Computed values

r2SCAN meta-GGA predicts that Mg4Pt4Si3 (C2/c) has a formation energy of -0.84 eV/atom.
r2SCAN meta-GGA predicts that ZrFeGa5 (P4/mmm) has a shear modulus of 60.7 GPa, a Young's modulus of 153 GPa, a Poisson ratio of 0.26, a density of 7.28 g/cm³, a hydrostatic bulk modulus of 106 GPa and a universal anisotropy index of 0.12.
r2SCAN meta-GGA gives Sc5Zr3 (Cmmm) an interband ε2 (0.5 eV) of 100, an interband ε2 (0.75 eV) of 51, an interband ε2 (1 eV) of 39, an interband ε2 (1.25 eV) of 29, an interband ε2 (1.5 eV) of 22 and an interband ε2 (2 eV) of 15.
r2SCAN meta-GGA predicts that Co2In9 (P21/c) has a resistivity times mean free path along worst axis of 40.6 ×10⁻¹⁶ Ω m².
r2SCAN meta-GGA gives LaPdPt3B (P6/mmm) a nearest neighbours (Pt–B) of 2.20 Å, a nearest neighbours (Pd–Pt) of 2.80 Å, a nearest neighbours (La–Pt) of 3.14 Å and a nearest neighbours (La–Pd) of 3.17 Å.
r2SCAN meta-GGA predicts that YSc2Cu2 (Cmcm) has a colour CIELAB (L*) of 74, a colour CIELAB (a*) of 0.00, a colour CIELAB (b*) of 8 and a colour CIELAB (C*) of 8.
HSE06 hybrid DFT gives Cs2NaZrCl6 (Fm-3m) a sizes of the largest moments within atomic spheres (Zr) of 0.56 μB.
AM05 predicts that tetragonal Nb5Ge3 has a lattice constant a of 10.107 Å and a lattice constant c of 5.090 Å. In the lab, it shows a = 10.165, c = 5.135 Å (tetragonal, X-ray diffraction).
r²SCAN with spin–orbit coupling gives electrons in PbZrO3 (P21/c) a Seebeck coefficient at 900 K (doping 1e+18 per cm³) of -752 μV/K, a Seebeck coefficient at 900 K (doping 1e+19 per cm³) of -553 μV/K, a Seebeck coefficient at 900 K (doping 1e+20 per cm³) of -356 μV/K and a Seebeck coefficient at 900 K (doping 1e+21 per cm³) of -162 μV/K.
r2SCAN meta-GGA predicts that Fe3RhPt12 (P4/mmm) has a states at the Fermi level per eV per atom of its element (Fe 3d) of 0.47, a states at the Fermi level per eV per atom of its element (Rh 4d) of 1.61 and a states at the Fermi level per eV per atom of its element (Pt 5d) of 0.89.
r2SCAN meta-GGA gives yttrium tetraboride (P4/mbm) an interband ε2 (3 eV) of 7.9 and an interband ε2 (5 eV) of 8.8.
r²SCAN+rVV10 predicts that Y4GaTeSe2 (P2/m) has a nearest neighbours (Y–Ga) of 2.85 Å, a nearest neighbours (Y–Se) of 2.86 Å and a nearest neighbours (Y–Te) of 3.02 Å.
r²SCAN+D3(BJ)-ATM gives Zr2TiGa2 (P4/mbm) a formation energy of -0.63 eV/atom.
r2SCAN meta-GGA gives Ca2MgGaN (P4/mmm) an interband ε2 (3 eV) of 9.0 and an interband ε2 (5 eV) of 3.9.
r²SCAN+rVV10 predicts that C24H16CuF6O4 (P-1) has an effective density of valence states at 300 K of 4.8e+20 per cm³, a distance to the next valence band of its spin of 0.20 eV and a distance to the valence top of the other spin of 0.11 eV.
DFT (PBEsol) predicts that Sr2BeP2 (Cmc2_1) has a density of states within about 0.2 eV of the Fermi level of 0.097 states/eV per atom, a shear modulus (Hill average) of 29.82 GPa, a Young's modulus (Hill average) of 74.34 GPa, a Poisson's ratio (Hill average) of 0.246, a longitudinal speed of sound in a polycrystal of 5.084 km/s and a transverse speed of sound in a polycrystal of 2.949 km/s.
r2SCAN meta-GGA predicts that Zr2Co2Pd (P4/mbm) has a formation energy of -0.36 eV/atom.
r²SCAN with spin–orbit coupling predicts that n-type carriers in BaCa2Bi2 (P-3m1) (remark: The undoped crystal's own electrons and holes change the coefficient by 10 μV/K or more up to 10¹⁸ per cm³ at 900 K, and the second set's often at heavier doping and lower temperature too. Those values hang on the gap, and on giving electrons and holes the same relaxation time. r2SCAN usually makes a gap too narrow. HSE06 gives these bands a gap of 1.18 eV) has a Seebeck coefficient at 600 K (doping 1e+18 per cm³) of -630 μV/K, a Seebeck coefficient at 600 K (doping 1e+19 per cm³) of -433 μV/K, a Seebeck coefficient at 600 K (doping 1e+20 per cm³) of -240 μV/K and a Seebeck coefficient at 600 K (doping 1e+21 per cm³) of -78 μV/K.
HSE06 hybrid DFT gives a defect pair of S substituting for O and N substituting for O in m-hafnia (remark: the host may rearrange around N_O–S_O(+3); a level of N_O–S_O may be missing) a metastable transition level above valence band (+4/+3) of 1.24 eV, a metastable transition level below conduction band (+4/+3) of 4.45 eV, a metastable transition level above valence band (+3/+2) of 1.89 eV and a metastable transition level below conduction band (+3/+2) of 3.79 eV.
r2SCAN meta-GGA predicts that Ag2Mg3F8 (C2/m) has a mean on site force constant (Ag) of 59 N/m, a mean on site force constant (Mg) of 201 N/m and a mean on site force constant (F) of 109 N/m.
r²SCAN+U predicts that K2Mn2CrO6 (C2) has an electron density of states mass of 6.1 m_e, an effective density of conduction states at 300 K of 3.8e+20 per cm³, a distance to the next conduction band of its spin of 0.35 eV, a distance to the conduction bottom of the other spin of 0.14 eV, a hole mass of 5.4 m_e and a hole density of states mass of 6.4 m_e.
r²SCAN with HSE06's opening gives an a-SiO2/largely crystalline HfO2 stack with a dipole layer of 50% Nb/50% Sc oxide, 10.9×10¹⁴ cations cm⁻² (remark: a learned potential made the glass; this method failed its lab check) a calculated slab gap of 4.270 eV.
r²SCAN+rVV10 predicts that SnSeS4 (P2/m) (8 GPa) has a volume of 19.1 Å³/atom.
r²SCAN with HSE06 band edges predicts that Zn on Ga's site in MgScGaO4 (Imma) (remark: further charges may be stable) has a unpaired electrons (charge 0) of 1 and a unpaired electrons (charge -1) of 0.00.